At the r²SCAN with HSE06 band edges level, a Zn-on-Ge antisite defect (Zn_Ge) in kesterite-type Ag2ZnGeSe4 (growth conditions giving the lowest defect formation energy) (remark: further charges may be stable) shows an E_form at the VBM (q = -2) of 2.56 eV. According to r²SCAN+rVV10, rhombohedral Cs2SrU3Se8 (R3m, rhombohedral) has a 300 K effective density of valence-band states NV of 4.3e+20 per cm³, an E(VB) − E(VB−1) in the spin channel of the valence-band maximum of 0.00 eV and an energy distance to the opposite-spin VBM of 1.31 eV. At the PBEsol+SOC level, Cr2MoCo5 (Cmmm) shows a D(E) averaged from about 0.2 eV below to about 0.2 eV above EF of 1.241 states/eV per atom. At the PBEsol level, orthorhombic Na2PdSe2 (Cmc21, orthorhombic) shows an isotropic shear modulus μ (Hill approximation) of 13.51 GPa, a Young's modulus (Voigt–Reuss–Hill average) of 35.87 GPa, an isotropic Poisson ratio (VRH) of 0.327, a longitudinal acoustic velocity (polycrystalline average) of 3.366 km s⁻¹ and an isotropic aggregate VS of 1.706 km s⁻¹. According to r²SCAN+U+rVV10, monoclinic CaCo4(TeO3)4Cl2 (C2/c, monoclinic) has an effective mass of holes within the layers of 9.0 mₑ, a valence band DOS mass of 4.8 mₑ, a 300 K effective density of valence-band states NV of 2.7e+20 per cm³, an E(VB) − E(VB−1) in the spin channel of the valence-band maximum of 0.00 eV and an energy distance to the opposite-spin VBM of 0.10 eV. According to r²SCAN, tetragonal Ti2FeCo (P4/mmm, tetragonal) has an EFG tensor eigenvalue Vzz for Ti of 0.00 ×10²¹ V/m², an EFG tensor eigenvalue Vzz for Fe of 0.55 ×10²¹ V/m², an electric field gradient asymmetry η at the iron nucleus of 0.00, an EFG tensor eigenvalue Vzz for Co of -0.56 ×10²¹ V/m², an electric field gradient asymmetry η at the cobalt nucleus of 0.00 and a Co NQCC (absolute value) of 5.67 MHz. According to LDA, orthorhombic TiAu5 (Cmmm, orthorhombic) (at 20 GPa) has a theoretical E_gap of 0.0 eV. At the r²SCAN level, BaRhIn2 (Cmcm) shows a mean on-site force constant Φii of Ba of 58 N/m, a mean on-site force constant Φii of Rh of 77 N/m and a mean on-site force constant Φii of In of 82 N/m. According to SCAN, rhombohedral LaAlO3 (R-3c) has a unit-cell edge length a of 5.362 angstrom and a c of 13.101 angstrom. In the lab, it shows a = 3.778 Å (perovskite, pseudocubic one-formula cell). At the r²SCAN+rVV10 shifted to the HSE06 gap level, monoclinic ZnScInTe3 (P21/m, monoclinic) shows a refractive index in the long-wavelength limit of 3.25, an ε∞ of 10.6, a refractive index at 589 nm of 4.25, an optical anisotropy Δn in the long-wavelength limit of 0.127, a birefringence at 589 nm of 0.752 and an absorption threshold for vertical transitions at α = 1 μm⁻¹ of 1.49 eV. At the r²SCAN+rVV10 level, orthorhombic ErAgUS4 (Imma, orthorhombic) (remark: 4f levels left out) shows a net magnetic moment excluding 4f moments of 2 μB per formula unit, a magnetization excluding 4f moments of 0.13 T and a percentage spin polarisation at EF without 4f moments of 100. At the r²SCAN+rVV10 level, Na3LuBr6 (P-31c) shows an electron effective mass of 3.60 mₑ.